First-principles data

Task: estimate the r²SCAN result for Hf8C3N4 (space group C2/m).
Answer: DFT-r2SCAN adsorption energy of atomic fluorine -2.408 eV

Q: What does r²SCAN give for a (001) slab of Al2Ga2Ti (space group I4/mmm) (slab: large)?
A: The DFT-r2SCAN adsorption energy of atomic fluorine is -0.72 eV.

Q: What does r²SCAN give for a (100) slab of Al2MnPu (space group Cmcm)?
A: The DFT-r2SCAN adsorption energy of atomic fluorine is -2.436 eV.